First-principles data

PdPt₂CoSc₄ (R3̄m) / r²SCAN / unit cell volume (hexagonal axes, 24 atoms) 411.5 Å³ / volume per atom 17.15 Å³